With r2SCAN, we obtain for the (0001) facet of Sr7CuIr16O48 in P31m (remark: may be polar) an E_surf of 0.76 J/m^2. Calculations on Ti2MoSi in P4/mmm with r2SCAN (remark: metallic, and in good metals electrons carry most of the heat) yield a bulk/shear modulus ratio of 1.92, a P-wave velocity VP of 7.00 km s⁻¹, a vt of 3.88 km s⁻¹, a mean acoustic wave velocity of 4.33 km s⁻¹, a Debye characteristic temperature of 523 K and a κL,min of 1.4 W/m·K. With r2SCAN+rVV10+SOC, we obtain for CaPdCu in Imma a computed energy band gap of 0.00 eV. Calculations on a Zn-on-Ca antisite in Ca3Zn3Te2O12 in Ia-3d (at the defect's most favorable μ limit) with r2SCAN with HSE06 band edges yield an E_form at the VBM (q = +1) of 0.08 eV and an E_form at the VBM (q = 0) of 0.91 eV. Calculations on electrons as charge carriers in CuSi2P3 in Imm2 with HSE06 with spin–orbit coupling yield a peak τ-scaled power factor σS²/τ at 300 K of 13 ×10¹⁰ W/(m K² s), a peak τ-scaled power factor σS²/τ at 600 K of 40 ×10¹⁰ W/(m K² s) and a peak τ-scaled power factor σS²/τ at 900 K of 72 ×10¹⁰ W/(m K² s). Calculations on Fe6GaGe in P4/mmm with PBEsol yield a ħω_p (majority spin) of 1.6 eV, a majority-spin electronic density of states N_↑(EF) of 0.068 per eV per atom, an EPC constant λ (majority spin) of 0.052, a majority-spin transport electron-phonon coupling constant of 0.056, a minority-spin plasma energy of 2.6 eV and a minority-spin density of states at the Fermi level of 0.40 per eV per atom. Calculations on ZnRu2O6 in P321 with r2SCAN yield a formation energy per atom of -1.15 eV atom⁻¹. With r2SCAN+U and HSE06, we obtain for Ag3NiF6 in P21/c a highest polar LO phonon frequency of 497 cm^-1. Calculations on CrNiPt2 in I4/mmm with r2SCAN yield a highest spin moment in any atom-centred sphere of 2.96 μB. Calculations on the tetragonal CdSiAs2(110)/tetragonal AgInS2(110) heterojunction, coincidence cell 3 with r2SCAN+rVV10 (remark: this method missed its lab check) yield a VBO (CdSiAs2 − AgInS2) of 0.35 eV and a CBO (CdSiAs2 − AgInS2) of 0.67 eV. With r2SCAN, we obtain for AgSbOS in Pbcm an electric field gradient Vzz at Ag of -11.8 ×10²¹ V/m², a ηQ(Ag) of 0.91, an electric field gradient Vzz at O of -8.27 ×10²¹ V/m², a ηQ(O) of 0.63, an O quadrupolar coupling constant CQ (absolute value) of 5.12 MHz and a highest nuclear quadrupole resonance frequency of oxygen of 1.44 MHz. Calculations on Hf5Bi4 in I4/m (under biaxial strain of +0.8% in the (001) plane) with r2SCAN+rVV10 yield a N(E) within ~0.2 eV of EF of 0.888 states/eV per atom.